Within r²SCAN, Y$_{3}$Cu$_{2}$Ga (P4/mmm, No. 123) is found to have a n(Y 4d) per atom summed over filled states of 2.2, a barycentre of the filled part of the Y 4d band referenced to the Fermi energy of -2.04 eV, a n(Cu 3d) per atom summed over filled states of 9.7, a barycentre of the filled part of the Cu 3d band referenced to the Fermi energy of -3.18 eV, a n(Ga 4s) per atom summed over filled states of 1.2 and a barycentre of the filled part of the Ga 4s band referenced to the Fermi energy of -6.42 eV. Within HSE06, cubic cerium dioxide (ε$_{biax}$ = +1% in the (111) plane) is found to have a lowest optical phonon frequency at Γ (imaginary shown as negative) of 260.0 1/cm. BiZn$_{2}$ScO$_{6}$ (R3, No. 146) was studied in r²SCAN (remark: signs depend on the cell's orientation), where its ionic part of the EO coefficient r$_{13}$ equals 4.31 pm/V, its ionic part of the EO coefficient r$_{51}$ equals 1.86 pm/V, its ionic part of the EO coefficient r$_{22}$ equals 0.23 pm/V, its ionic part of the EO coefficient r$_{41}$ equals -0.39 pm/V, its ionic part of the EO coefficient r$_{11}$ equals 0.03 pm/V and its ionic part of the EO coefficient r$_{33}$ equals 0.25 pm/V. Within r²SCAN+U, Cs$_{2}$MnSn$_{3}$O$_{8}$ (R3m, No. 160) is found to have a mean atomic volume of 18 Å³ per atom. NiTa$_{2}$O$_{6}$ (nickel tantalate) (Cmmm, No. 65) was studied in PBEsol+U (remark: not the ground state; doubtful), where its m$_{e}$* equals 0.83 m0. the (11$\bar{2}$0) Ag$_{5}$Al$_{3}$ surface (R3m, No. 160) (film thickness 5.8 Å) was studied in HISS (remark: doubtful: it includes the strain energy of another functional's geometry), where its specific surface energy equals 0.9 J/m^2. Within HSE06, BaGeSi3O9 (P-6c2) is found to have a theoretical band gap E$_{g}$ of 6.0 eV. Within r²SCAN, CaPt(BO$_{3}$)$_{2}$ (R$\bar{3}$, No. 148) (at T = 300 K) is found to have a lattice contribution to the thermal conductivity along a within one grain of size 100 nm of 11 W m⁻¹ K⁻¹, a grain-interior phonon thermal conductivity parallel to b at 100 nm grain size of 11 W m⁻¹ K⁻¹ and a κ$_{L}$ ∥ c (within one 100 nm grain) of 4.0 W m⁻¹ K⁻¹.